Computed values

NaAg2AsS4 [I-42m] | r2SCAN | conventional cell volume (Z = 2) 377.6 Å³
CaMgZnWO6 [R3] | WC | conventional cell volume (hexagonal axes, 30 atoms) 344.7 Å³ | volume per atom 11.49 Å³
Mn4GaIn [Cmmm] | PBEsol | conventional cell volume 150.3 Å³ | number of atoms in the cell 12 | volume per atom 12.53 Å³
PbHgSe2 [P-4m2] | MS2 | conventional cell volume 136.4 Å³ | number of atoms in the cell 4
GeSi2 [I-4m2] | PBEsol | conventional cell volume 251.9 Å³ | number of formula units Z 4
LaNiSi [I41md] | r2SCAN | conventional cell volume (12 atoms) 245.1 Å³
Mo3Se3S2Te [Cm] | rev-vdW-DF2 | conventional cell volume 365.8 Å³ | number of atoms in the cell 18 | volume per atom 20.32 Å³
Ga2Si2O7 [P-1] | r2SCAN | conventional cell volume 121.0 Å³ | number of formula units Z 1 | volume per atom 11.00 Å³
ordered Sn0.625Ge0.375 [Cm] | r2SCAN | conventional cell volume (16 atoms) 485.7 Å³
ZrTi2C2 [R-3m] | r2SCAN | conventional cell volume (hexagonal axes) 201.6 Å³ | number of formula units Z 3 | volume per atom 13.44 Å³
calcium nitride [Pbca] | r2SCAN | conventional cell volume (40 atoms) 709.2 Å³ | volume per atom 17.73 Å³
Zn2OSe [I-42d] | r2SCAN | conventional cell volume (Z = 4) 262.6 Å³
Cd3ZnSe3S [Pm] | Stillinger-Weber (force field) | conventional cell volume 205.2 Å³ | number of formula units Z 1 | volume per atom 25.65 Å³
hcp zirconium | vdW-DF | conventional cell volume (2 atoms) 48.25 Å³
RhSb2 [P21/c] | optB86b-vdW | conventional cell volume (12 atoms) 266.3 Å³ | volume per atom 22.19 Å³
Zr2Al [Cmcm] | PBEsol | conventional cell volume 240.1 Å³ | number of atoms in the cell 12